First-principles data

Compound  Space group  Theory  Result
NaCoAs  P4/nmm, No. 129  r2SCAN+rVV10  unit-cell volume (6 atoms) 102.9 Å³
SrNiPt<sub>3</sub>S<sub>5</sub>O<sub>3</sub>  Cm, No. 8  PBEsol  unit-cell volume (26 atoms) 506.0 Å³
spinel ZnGa2O4  Fd-3m  PBE0  unit-cell volume (Z = 8) 578.5 Å³; volume per atom 10.33 Å³
GeSi<sub>3</sub>C<sub>4</sub>  P3m1, No. 156  LDA  unit-cell volume 83.29 Å³; number of atoms in the cell 8